Simulation summary

We ran r2SCAN with HSE06's shift on ZnSnSiOx glass (Zn:Sn:Si = 53:30:17) (remark: a learned potential made the glass) and found that its refractive index at 633 nm is 1.930. When zinc tin aluminum oxide glass (Sn/(Zn+Sn+Al) = 0.13, Al/(Zn+Sn+Al) = 0.1) is calculated with r2SCAN with HSE06's shift (remark: a learned potential made the glass), the refractive index at 633 nm is 2.013. We ran r2SCAN with HSE06's shift on SiCN glass (atomic ratio Si:C:N = 52:20:28, ρ = 2.580 g/cm³) (remark: a learned potential made the glass; this method failed a lab check: refractive index) and found that its refractive index at 633 nm is 2.748. When amorphous Si81N19 at 2.289 g/cm³ is calculated with r2SCAN with HSE06's shift (remark: a learned potential made the glass; this method failed a lab check: refractive index), the refractive index at 633 nm is 3.817.